## YScIn (I4mm)
DFT-r2SCAN results
Y 4d orbital occupancy per atom: 2.1
occupied Y 4d band center relative to the Fermi level: -1.44 eV
Sc 3d orbital occupancy per atom: 1.8
occupied Sc 3d band center relative to the Fermi level: -1.23 eV
In 5s orbital occupancy per atom: 1.2
occupied In 5s band center relative to the Fermi level: -5.81 eV

## monoclinic CuI₈Mn₃ (C2/m)
r²SCAN+U+rVV10 results
Cu 3d orbital occupancy per atom: 9.6
occupied Cu 3d band center relative to the Fermi level: -2.25 eV
Mn 3d orbital occupancy per atom: 5.2
occupied Mn 3d band center relative to the Fermi level: -4.08 eV
I 5p orbital occupancy per atom: 5.5
occupied I 5p band center relative to the Fermi level: -2.25 eV

## monoclinic GaLiS₈Se₂Zn₈(001) surface (P2/m)
band alignment in G0W0 (on r²SCAN's bands) results
surface G₀W₀ ionization energy (IE) of the lowest-energy facet: 7.32 eV
surface G0W0 electron affinity: 4.33 eV

## orthorhombic AgK₃O₂Rb₂Te (Pmm2), +3% equibiaxial strain in (100), other strain components zero
DFT-PBEsol results
calculated E_g: 1.37 eV

## SbO(PO4) (P212121)
DFT-r2SCAN results
electron density-of-states effective mass: 0.50 m_e
effective density of states in the conduction band at 300 K: 8.9e+18 cm⁻³
energy offset of the second conduction band from the first: 1.46 eV
valence-band hole effective mass: 6.9 m_e
density of states effective mass of holes: 12 m_e
effective density of states for holes at T = 300 K: 9.9e+20 cm⁻³

## Ba2Pt6SnSb (C2/m)
DFT-r2SCAN results
bare Drude plasma energy: 3.20 eV
minimum unscreened ħω_p over polarizations: 2.43 eV
lowest-energy plasmon: 10.97 eV
plasmonic FOM (−Re ε/Im ε) at 633 nm: 0.03
percentage of solar radiation absorbed by an opaque slab: 44 %
visible transmittance T_vis at a film thickness of 10 nm: 25 %

## monoclinic Al₆Y₂Zn (C2/m)
optPBE-vdW results
formation energy: -0.41 eV per atom

## monoclinic Ca₂InMnO₅ (P2₁), at T = 300 K
r²SCAN+U results
lattice thermal conductivity (k_L): 2.5 W m-1 K-1
lattice thermal conductivity κ_l in the absence of isotopic disorder: 2.5 W m-1 K-1
phonon thermal conductivity for a grain size of 100 nm: 2.2 W m-1 K-1
lattice thermal diffusivity α_L: 0.95 mm²/s
isochoric volumetric heat capacity: 2.68 MJ/(m³ K)
heat-capacity-weighted relative anharmonic linewidth (% of phonon frequency): 3.9

## Nb2B (R-3m)
PET-OMAD-S (machine-learned potential) results
lowest optical-branch frequency at the BZ center (negative for an imaginary mode): -70.16 cm-1

## monoclinic C₇Y₄ (P2₁/c)
DFT-r2SCAN results
remark: without LO-TO splitting
highest-frequency Γ mode without LO–TO splitting: 1798 cm-1

## amorphous La₀.₈Zr₀.₂O₀.₉₇N₀.₄₂/GaN gate stack
r²SCAN with hybrid band edges results
remark: a learned potential made the glass; this method failed a lab check: barrier for electrons
electron injection barrier: 1.11 eV

## Y3Ga4Al4 (Immm)
DFT-r2SCAN results
reflectivity at 450 nm: 61 %
reflectivity at 550 nm: 58 %
reflectivity at 633 nm: 57 %
reflectivity at 650 nm: 56 %

## trigonal CaO₆Ru₂(11-20) surface (P-31m), thickness t = 5.2 Å
DFT-r2SCAN results
conduction band minimum below the vacuum level: 4.49 eV

## tetragonal rhenium nitride tetrachloride (ReNCl₄) (I4)
r²SCAN+rVV10 results
V/N: 22.5 Å³/atom

## tetragonal ordered Cd₀.₂Zn₀.₈Se (I-4m2), Zn monovacancy, crystallographic site 4e at (0, 0, 0.39), synthesis conditions most favoring the defect
r²SCAN with HSE06 band edges results
remark: further charges may be stable
midgap formation energy: 1.21 eV

## hexagonal Ge₆Mn₆Zr (P6/mmm)
DFT-r2SCAN results
g(E_F): 0.27 per eV per atom

## NaLi2Bi (Fm-3m)
r²SCAN shifted to the HSE06 gap results
direct absorption coefficient at 589 nm: 9.5 per μm
ideal PCE at 0.5 μm absorber thickness (direct transitions only): 20.9 %

## monoclinic CrSeTe (P2₁/m)
r²SCAN+rVV10 results
second-order elastic constant C44: 13.3 GPa
second-order elastic constant C55: 8.8 GPa
second-order elastic constant C66: 29.0 GPa
second-order elastic constant C15: 1.2 GPa
second-order elastic constant C25: -8.1 GPa
second-order elastic constant C35: -0.6 GPa

## monoclinic Ba₂Cr₂CuF₁₄Zn (C2/c)
r²SCAN+U results
electron density-of-states effective mass: 18 m_e
effective density of states in the conduction band at 300 K: 1.9e+21 cm⁻³
ΔE to next CB (same spin): 0.00 eV
energy separation to the opposite-spin conduction band minimum: 2.94 eV
density of states effective mass of holes: 12 m_e
effective density of states for holes at T = 300 K: 1e+21 cm⁻³

## tetragonal AgCaSn₂Zn (I-4m2)
DFT-r2SCAN results
V_zz at the Ca nucleus: 0.74 ×10²¹ V/m²
EFG asymmetry parameter η at the Ca site: 0.00
magnitude of e²qQ/h at the Ca site: 0.729 MHz
highest pure quadrupole resonance frequency of calcium: 0.156 MHz
V_zz at the Ag nucleus: -3.75 ×10²¹ V/m²
EFG asymmetry parameter η at the Ag site: 0.00

## triclinic C₂₄H₃₀N₈O₆S₂ (P-1)
r²SCAN+rVV10 results
N 2p orbital occupancy per atom: 3.9
band center ε_2p − E_VBM of occupied N states: -5.63 eV
S 3p orbital occupancy per atom: 1.4
band center ε_3p − E_VBM of occupied S states: -7.33 eV

## Tl3NbSe2S2 (Fmm2)
r²SCAN+rVV10 results
V/N: 29.1 Å³/atom

## tetragonal Fe₃O₁₂RuSr₄ (P4/mmm)
optPBE-vdW results
maximum site-projected spin moment: 3.262 Bohr magnetons

## tetragonal CsIr₂Sb₂ (I4/mmm)
r²SCAN+rVV10 results
V_zz at the Cs nucleus: -7.37 ×10²¹ V/m²
EFG asymmetry parameter η at the Cs site: 0.00
magnitude of e²qQ/h at the Cs site: 0.611 MHz
highest pure quadrupole resonance frequency of cesium: 0.131 MHz
V_zz at the Sb nucleus: -11.3 ×10²¹ V/m²
EFG asymmetry parameter η at the Sb site: 0.00

## tetragonal Al₂GaSc₅ (I4/mcm)
DFT-r2SCAN results
distance between nearest aluminum atoms: 2.82 Å
nearest-neighbour bond length d(Sc–Al): 2.87 Å
nearest-neighbour bond length d(Sc–Ga): 2.97 Å

## rhombohedral BiSiTe₃ (R-3), As replacing Te
r²SCAN+rVV10 with HSE06 band edges results
(0/-) defect level above the top of the valence band: 0.02 eV
(0/-) defect level below the bottom of the conduction band: 1.22 eV

## DyBi2O4I (P4/mmm), I on O's site, in the growth that favours it most
r²SCAN with HSE06 band edges results
midgap formation energy: 4.63 eV

## tetragonal HgLiPS₄ (I-4)
DFT-r2SCAN results
magnetization M: 0.00 μB/atom

## orthorhombic Ag₂CuGa₈ (Immm)
DFT-r2SCAN results
Ga 4p orbital occupancy per atom: 2.0
occupied Ga 4p band center relative to the Fermi level: -3.88 eV

## orthorhombic BrF₂KPd (Cmcm)
DFT-r2SCAN results
Pd 4d partial density of states at the Fermi level per eV per Pd atom: 0.63
Br 4p partial density of states at the Fermi level per eV per Br atom: 0.35
F 2p partial density of states at the Fermi level per eV per F atom: 0.053

## BeCdSi2As4 (I-4)
HLE16 results
remark: doubtful
electron effective mass: 0.14 m_e

## triclinic GeK₂O₂ (P-1)
DFT-r2SCAN results
O 2p orbital occupancy per atom: 5.1
band center ε_2p − E_VBM of occupied O states: -3.16 eV